With r2SCAN+rVV10, we obtain for SrGdAgTe2Se [Cmcm, orthorhombic] a total magnetic moment per formula unit of 0.00 μB.
With r²SCAN, we obtain for MgInAlS4 [Imma, orthorhombic] a total magnetic moment per formula unit of 0.00 μB.